Calculated properties

V3Y4SiO16 in Cm by r2SCAN+U => density 4.17 g/cm3, energy above the convex hull of competing phases 48 meV/atom, total DOS at the Fermi energy 0.07 per eV per atom
intermetallic Ba2CuAu3Al4 in P-4m2 by r2SCAN => L* value 84, CIELAB a* -4, CIELAB b* 7, C* 8
CaCo2GeN in Cmcm by r2SCAN+DMFT at 600 K with a fixed double counting => magnetic-ion character at the poorer band edge in DMFT, set to 0 if gapless or if a wide band determines the gap 0.00 %
ZnPbP2 in I-42d by r2SCAN => ΔHf -0.1 eV/atom
lanthanum copper oxide (La6Cu6O17) in P312 by r2SCAN => average on-site harmonic force constant for lanthanum 179 N/m, average on-site harmonic force constant for copper 306 N/m, average on-site harmonic force constant for oxygen 158 N/m
nickel ultraphosphate in P-1 by r2SCAN+U => bulk modulus divided by modulus of rigidity 1.04, longitudinal acoustic velocity 5.51 km/s, transverse sound velocity 3.58 km/s, vm 3.92 km/s, θD 507 K, minimum lattice thermal conductivity 1.3 W m⁻¹ K⁻¹
Th2AuSi3 in P-6m2 by r2SCAN => DOS(EF) 0.36 per eV per atom
barium hafnium sulfide (Ba5Hf4S13) in I4/mmm by r2SCAN+rVV10 => electron effective mass for density of states calculations 0.71 mₑ, effective density of states for electrons at T = 300 K 1.5e+19 cm⁻³, ΔE to next CB 0.00 eV, hole effective mass mp* 1.7 mₑ, valence-band density-of-states effective mass 3.5 mₑ, VB effective density of states at 300 K 1.7e+20 cm⁻³
In2Al5P3As4 in R3m, at 4 GPa by M06-2X => calculated lowest direct bandgap 4.352 eV
intermetallic TaNb2Mo13 in P4/mmm by PBEsol (remark: doubtful) => DOS within ~0.4 eV of EF 0.486 states/eV per atom
intermetallic CrAl2 in Pnma by r2SCAN => electric field gradient Vzz at Cr 1.07 ×10²¹ V/m², EFG asymmetry parameter η at the Cr site 0.18, abs(CQ) for Cr 3.87 MHz, highest NQR transition frequency for Cr 1.94 MHz
(100)-oriented intermetallic Eu3Ag2 surface in P4/mbm, Ag-terminated, with Eu beneath by r2SCAN => E_vac − EF 2.8 eV
scandium gold silicide (Sc2AuSi3) in Fmmm by r2SCAN => orbital-resolved DOS at EF for Sc 3d (eV⁻¹ per Sc atom) 0.70, orbital-resolved DOS at EF for Au 5d (eV⁻¹ per Au atom) 0.068, orbital-resolved DOS at EF for Si 3p (eV⁻¹ per Si atom) 0.085
neodymium orthotantalate in P2/c by r2SCAN => elastic constant C46 -10.7 GPa
calcium cadmium nitride (Ca2CdN2) in I4/mmm by r2SCAN => ΔHf -0.7 eV/atom
cesium magnesium tin bromide (Cs2MgSnBr6) in Fm-3m, 119Sn Mössbauer effect by r2SCAN+rVV10 => isomeric shift of Sn referred to CaSnO3 or SnO2 4.24 mm/s, tin quadrupole splitting Δ 0.00 mm/s
intermetallic NiRhBi6 in C2/m by r2SCAN+rVV10 => D(EF) with spin-orbit interaction 0.43 per eV per atom
BaZn2P2O8 in P2_1/c, K replacing Ba (K_Ba) by r2SCAN with HSE06 band edges (remark: further charges may be stable) => (0/-) thermodynamic transition level above the valence band edge 1.63 eV, (0/-) thermodynamic transition level below the conduction band edge 4.48 eV
amorphous Al57Si43 oxide by r2SCAN (remark: a learned potential made the glass) => static relative permittivity 6.125
intermetallic TmAu3Al7 in R-3c by r2SCAN => ΔHf -0.5 eV/atom
dicesium uranium hexabromide in Fm-3m by r2SCAN+U => n(Cs 5p) per atom summed over filled states 6.0, mean energy of the filled cesium 5p states measured from the valence band edge -7.46 eV, n(U 6d) per atom summed over filled states 2.3, n(U 5f) per atom summed over filled states 2.8, mean energy of the filled uranium 5f states measured from the valence band edge -0.74 eV, n(Br 4p) per atom summed over filled states 5.4
sodium lithium neptunium selenide (Na2LiNp3Se6) in C2/m by r2SCAN+rVV10 => onset of opposite-spin states below the top of the valence band 1.71 eV, absolute difference between majority- and minority-spin CBM energies 0.60 eV
Ca3GeN3 in R-3, for T = 600 K by r2SCAN => lattice contribution to the thermal conductivity 3.5 W m⁻¹ K⁻¹, κ_lat without phonon-isotope scattering 3.5 W m⁻¹ K⁻¹, phonon thermal conductivity for a grain size of 100 nm 2.7 W m⁻¹ K⁻¹, thermal diffusivity due to phonons 1.4 mm²/s, heat capacity at constant volume (Cv) 2.43 MJ/(m³ K), anharmonic linewidth/frequency (heat-capacity-weighted, %) 3.7
Ba2InSbO6 in Fm-3m, Mg on In's site by HSE06 (remark: further charges may be stable) => (+/-) thermodynamic transition level below the conduction band edge 2.11 eV